r2SCAN predicts that SnBi₁₂O₂₀ (I23) has a hole mass in the heaviest direction of 1.35 mₑ, a holes' distance to the next band at their edge of 0.00 eV, an electrons' least distance to the next band, among the states near their edge of 0.00 eV, a holes' least distance to the next band, among the states near their edge of 0.00 eV, a distance from the electrons' edge to the other spin's of 0.00 eV and a distance from the holes' edge to the other spin's of 0.00 eV.
r2SCAN predicts that HgPSe2S (P-1) has a hole mass in the heaviest direction of 2.07 mₑ, a holes' distance to the next band at their edge of 0.46 eV, an electrons' least distance to the next band, among the states near their edge of 0.54 eV, a holes' least distance to the next band, among the states near their edge of 0.10 eV, a hole mass in the lightest direction within the layers in r2SCAN of 0.55 mₑ and a ratio of the heaviest to the lightest hole mass within the layers in r2SCAN of 2.9.
r²SCAN+rVV10 gives half-Heusler BiNiSc a hole mass in the heaviest direction of 0.38 mₑ, a holes' distance to the next band at their edge of 0.00 eV, an electrons' least distance to the next band, among the states near their edge of 1.48 eV, a holes' least distance to the next band, among the states near their edge of 0.00 eV, a mean mass of the heavier carrier of 0.73 mₑ and a contrast between the electrons' and the holes' directions of 1.0.
r²SCAN+rVV10 gives Cd7In2Te10 (C2) a hole mass in the heaviest direction of 1.23 mₑ, a holes' distance to the next band at their edge of 0.00 eV, an electrons' least distance to the next band, among the states near their edge of 1.09 eV, a holes' least distance to the next band, among the states near their edge of 0.00 eV, a distance from the electrons' edge to the other spin's of 0.00 eV and a distance from the holes' edge to the other spin's of 0.00 eV.
r2SCAN gives Tl₂Li₂SiS₄ (C222) a hole mass in the heaviest direction of 5.27 mₑ, a holes' distance to the next band at their edge of 0.45 eV, an electrons' least distance to the next band, among the states near their edge of 0.20 eV and a holes' least distance to the next band, among the states near their edge of 0.05 eV.
r²SCAN+rVV10 predicts that FeAgSe₂ (Pmc2₁) has a hole mass in the heaviest direction of 1.52 mₑ, a holes' distance to the next band at their edge of 0.59 eV, an electrons' least distance to the next band, among the states near their edge of 0.00 eV and a holes' least distance to the next band, among the states near their edge of 0.36 eV.
r²SCAN+rVV10 gives BaSnS2 (P21/c) a hole mass in the heaviest direction of 0.72 mₑ, a holes' distance to the next band at their edge of 0.20 eV, an electrons' least distance to the next band, among the states near their edge of 0.21 eV, a holes' least distance to the next band, among the states near their edge of 0.05 eV and a greatest mass of either carrier in any direction of 1.79 mₑ.
r2SCAN gives MgGeO₃ ilmenite a hole mass in the heaviest direction of 4.85 mₑ, a holes' distance to the next band at their edge of 0.12 eV, an electrons' least distance to the next band, among the states near their edge of 2.90 eV and a holes' least distance to the next band, among the states near their edge of 0.01 eV.
r2SCAN predicts that Ga3Ge4P3 (Imm2) (remark: or more) has a hole mass in the heaviest direction of 50 mₑ.
r2SCAN gives KFeSeS (C2/m) a hole mass in the heaviest direction of 4.196 mₑ and a holes' distance to the next band at their edge of 0.27 eV.
r2SCAN predicts that chalcopyrite-type ZnGeP₂ has a hole mass in the heaviest direction of 0.41 mₑ, a holes' distance to the next band at their edge of 0.08 eV, an electrons' least distance to the next band, among the states near their edge of 0.00 eV, a holes' least distance to the next band, among the states near their edge of 0.01 eV, a distance from the electrons' edge to the other spin's of 0.00 eV and a distance from the holes' edge to the other spin's of 0.00 eV. Experimentally, ZnGeP2 (I-42d) has a hole mass of 0.5 m_e (260 to 430 K, transport).
r2SCAN gives Al₂SiO₅ (Pnnm) a hole mass in the heaviest direction of 11.86 mₑ, a holes' distance to the next band at their edge of 0.17 eV, an electrons' least distance to the next band, among the states near their edge of 1.90 eV, a holes' least distance to the next band, among the states near their edge of 0.05 eV, a distance from the electrons' edge to the other spin's of 0.00 eV and a distance from the holes' edge to the other spin's of 0.00 eV.
r2SCAN predicts that AlGeTe (R-3m) has a hole mass in the heaviest direction of 0.93 mₑ, a holes' distance to the next band at their edge of 0.52 eV, an electrons' least distance to the next band, among the states near their edge of 1.19 eV, a holes' least distance to the next band, among the states near their edge of 0.42 eV and a mean hole mass within the layers in r2SCAN of 0.93 mₑ.
r²SCAN+rVV10 predicts that double perovskite Cs2NaScCl6 (Fm-3m) has a hole mass in the heaviest direction of 2.33 mₑ, a holes' distance to the next band at their edge of 0.00 eV, an electrons' least distance to the next band, among the states near their edge of 0.00 eV, a holes' least distance to the next band, among the states near their edge of 0.00 eV, a distance from the electrons' edge to the other spin's of 0.00 eV and a distance from the holes' edge to the other spin's of 0.00 eV.
r²SCAN+rVV10 gives Tl₂TeO₆ (P321) a hole mass in the heaviest direction of 2.88 mₑ, a holes' distance to the next band at their edge of 0.04 eV, an electrons' least distance to the next band, among the states near their edge of 3.51 eV, a holes' least distance to the next band, among the states near their edge of 0.00 eV, a distance from the electrons' edge to the other spin's of 0.00 eV and a distance from the holes' edge to the other spin's of 0.00 eV.
r2SCAN predicts that GaTeCl (Pnnm) has a hole mass in the heaviest direction of 2.32 mₑ, a holes' distance to the next band at their edge of 0.18 eV, an electrons' least distance to the next band, among the states near their edge of 0.00 eV, a holes' least distance to the next band, among the states near their edge of 0.00 eV and a mean hole mass within the layers in r2SCAN of 0.36 mₑ.
r2SCAN predicts that YTl₂SbS₄ (R-3m) has a hole mass in the heaviest direction of 0.47 mₑ, a density-of-states mass of the holes of 0.36 mₑ, a holes' distance to the next band at their edge of 1.32 eV, a holes' least distance to the next band, among the states near their edge of 0.97 eV and a greatest mass of either carrier in any direction of 0.59 mₑ.
r²SCAN+rVV10 gives monoclinic NaSbS₂ (C2/c) a hole mass in the heaviest direction of 0.84 mₑ, a holes' distance to the next band at their edge of 0.90 eV, an electrons' least distance to the next band, among the states near their edge of 0.00 eV, a holes' least distance to the next band, among the states near their edge of 0.82 eV and a greatest mass of either carrier in any direction of 4.51 mₑ.
r2SCAN gives PbSb2O6-type CaSb2O6 (P-31m) a hole mass in the heaviest direction of 8.306 mₑ and a holes' distance to the next band at their edge of 0.49 eV.
r2SCAN gives Cd₄KP₃ (R-3m) a hole mass in the heaviest direction of 1.89 mₑ, a holes' distance to the next band at their edge of 0.00 eV, an electrons' least distance to the next band, among the states near their edge of 0.75 eV, a holes' least distance to the next band, among the states near their edge of 0.00 eV and a complexity factor of the electrons of 1.1.
r²SCAN+rVV10 predicts that alpha-In₂CdSe₄ has a hole mass in the heaviest direction of 1.24 mₑ, a holes' distance to the next band at their edge of 0.31 eV, an electrons' least distance to the next band, among the states near their edge of 1.34 eV, a holes' least distance to the next band, among the states near their edge of 0.00 eV, a mean mass of the heavier carrier of 0.93 mₑ and a contrast between the electrons' and the holes' directions of 1.6.
r²SCAN+rVV10 gives SnBaCs₂Te₄ (I-42m) a hole mass in the heaviest direction of 1.75 mₑ, a holes' distance to the next band at their edge of 0.00 eV, an electrons' least distance to the next band, among the states near their edge of 1.52 eV, a holes' least distance to the next band, among the states near their edge of 0.00 eV, a distance from the electrons' edge to the other spin's of 0.00 eV and a distance from the holes' edge to the other spin's of 0.00 eV.
r²SCAN+rVV10 predicts that Tl₂IBr (P4/mmm) has a hole mass in the heaviest direction of 0.55 mₑ, a holes' distance to the next band at their edge of 0.49 eV, an electrons' least distance to the next band, among the states near their edge of 0.02 eV, a holes' least distance to the next band, among the states near their edge of 0.06 eV and a mean mass of the heavier carrier of 0.53 mₑ.
r²SCAN+rVV10 predicts that MnBiTe₂I (P3m1) has a hole mass in the heaviest direction of 4.39 mₑ, a holes' distance to the next band at their edge of 0.20 eV, an electrons' least distance to the next band, among the states near their edge of 0.14 eV and a holes' least distance to the next band, among the states near their edge of 0.03 eV.
r2SCAN predicts that GaFeN₂ (I-42d) has a hole mass in the heaviest direction of 7.09 mₑ, a holes' distance to the next band at their edge of 0.64 eV, an electrons' least distance to the next band, among the states near their edge of 0.04 eV and a holes' least distance to the next band, among the states near their edge of 0.29 eV.
r²SCAN+rVV10 gives LiGeBr₃ (R3c) a hole mass in the heaviest direction of 0.82 mₑ, a holes' distance to the next band at their edge of 0.86 eV, an electrons' least distance to the next band, among the states near their edge of 0.00 eV, a holes' least distance to the next band, among the states near their edge of 0.67 eV, a distance from the electrons' edge to the other spin's of 0.00 eV and a distance from the holes' edge to the other spin's of 0.00 eV.
r²SCAN+D4 predicts that Sc2O2ICl (P4mm) (remark: or more) has a hole mass in the heaviest direction of 50 mₑ.
r2SCAN gives AlInS₂ (C2/c) a hole mass in the heaviest direction of 1.37 mₑ, a holes' distance to the next band at their edge of 1.90 eV, an electrons' least distance to the next band, among the states near their edge of 2.45 eV and a holes' least distance to the next band, among the states near their edge of 0.88 eV.
r2SCAN gives double perovskite LuBa₂SbO₆ a hole mass in the heaviest direction of 2.73 mₑ, a holes' distance to the next band at their edge of 0.00 eV, an electrons' least distance to the next band, among the states near their edge of 0.94 eV, a holes' least distance to the next band, among the states near their edge of 0.00 eV, a distance from the electrons' edge to the other spin's of 0.00 eV and a distance from the holes' edge to the other spin's of 0.00 eV.
r2SCAN predicts that antiperovskite Na₃HTe has a hole mass in the heaviest direction of 0.86 mₑ, a holes' distance to the next band at their edge of 1.87 eV, an electrons' least distance to the next band, among the states near their edge of 0.00 eV, a holes' least distance to the next band, among the states near their edge of 0.87 eV and a complexity factor of the holes of 8.1.
r2SCAN gives LiNbO2 (P63/mmc) a hole mass in the heaviest direction of 2.00 mₑ, a holes' distance to the next band at their edge of 0.44 eV, an electrons' least distance to the next band, among the states near their edge of 0.00 eV, a holes' least distance to the next band, among the states near their edge of 0.18 eV and a complexity factor of the electrons of 2.9.
r²SCAN+D4 gives Ag2TeBr6 (R-3) a hole mass in the heaviest direction of 4.45 mₑ, a density-of-states mass of the holes of 9.24 mₑ, a holes' distance to the next band at their edge of 0.11 eV, a holes' least distance to the next band, among the states near their edge of 0.00 eV and a mean hole mass within the layers of 2.70 mₑ.